Computed values

crystal & space group & method & result \\
\hline
CaCuLaPt & Amm2, orthorhombic & DFT (r2SCAN) & spectral extent of optical hyperbolicity 0.00 eV; mean ε2 over 800–2500 nm (interband only, no Drude term) 35 \\
Ga$_{2}$IrPdSr & I$\bar{4}$m2, tetragonal & DFT-PBEsol & lowest zone-center optical phonon frequency (negative if imaginary) 105.2 cm-1; phonon resistivity ρ$_{ph}$ perpendicular to c at T = 300 K 24.93 μΩ-cm; phonon-induced electrical resistivity in the c direction at 300 K 13.81 μΩ-cm; electron-phonon coupling constant λ 0.296; electronic MFP λ$_{e}$ (T = 300 K) 8.411 nm \\